Calculated properties

With r2SCAN, we obtain for Ba3InTe2O9 (P-3m1) an energy above the ground-state hull of 122 meV per atom, a crystal binding energy relative to isolated atoms of 4.64 eV atom⁻¹, a D(E_F) of 0.19 per eV per atom, a bare Sommerfeld coefficient of 6.6 mJ/(mol K²), a ρ of 6.72 g/cc and a DFT+SOC formation energy of -2.059 eV atom⁻¹.
With r2SCAN, we obtain for CeCm4O10 (I4/mmm) an energy above the ground-state hull of 4 meV per atom, a crystal binding energy relative to isolated atoms of 6.33 eV atom⁻¹, a D(E_F) of 0.47 per eV per atom, a bare Sommerfeld coefficient of 1.32 ×10⁻⁴ k_B/K per atom, a ρ of 10.74 g/cc and a total moment μ_tot of 24 μB per formula unit.
With r2SCAN+rVV10, we obtain for CsPd2Bi (Pmmn) an energy above the ground-state hull of 35 meV per atom, a crystal binding energy relative to isolated atoms of 3.37 eV atom⁻¹, a D(E_F) of 0.56 per eV per atom, a bare Sommerfeld coefficient of 5.24 mJ/(mol K²), a ρ of 7.68 g/cc and a DFT+SOC formation energy of -0.293 eV atom⁻¹.
Calculations on TlY(BO3)2 (R-3) with a learned potential, quasi-harmonic to first order, at constant pressure, on a structure that the potential relaxed and DFT didn't yield a constant-pressure heat capacity at 300 K from a machine-learning potential of 163 J/(mol K).